Calculated properties

When Cd₂Hg₆SSeTe₆ (Pm, monoclinic) is calculated with MACE-MPA-0+D3(BJ) (machine-learned potential), the cell volume V is 530.7 Å³ and the number of atoms in the cell is 16.
When the Mg-Hf-Ir-Ga compound MgHfIrGa (F4̄3m, cubic) is calculated with MS0, the unit-cell volume (Z = 4) is 261.5 Å³.
When nickel ruthenium chloride (NiRuCl₆) (C2, monoclinic) is calculated with r2SCAN+U+rVV10, the unit cell volume (Z = 2) is 357.8 Å³.
When the Ta-Nb-Pt compound TaNbPt (P4/nmm, tetragonal) is calculated with DFT-r2SCAN, the cell volume is 103.1 Å³, the number of formula units Z is 2 and the volume per atom is 17.18 Å³.
We ran SevenNet-0+D3(BJ) (machine-learned potential) on CdBiO₂Cl (P2₁/m, monoclinic) and found that its unit cell volume is 191.4 Å³ and its number of formula units Z is 2.
When copper chromium sulfide (CuCrS₂) (R3m, rhombohedral) is calculated with r2SCAN+rVV10, the unit cell volume (hexagonal axes, 12 atoms) is 193.7 Å³.
When vanadium tin platinum selenide (VSn₂PtSe₈) (P3m1, trigonal) is calculated with r2SCAN+rVV10, the volume of the unit cell (12 atoms) is 282.9 Å³.
We ran rVV10 on NaAcSbH (P-6m2) and found that its conventional cell volume (Z = 1) is 96.51 Å³.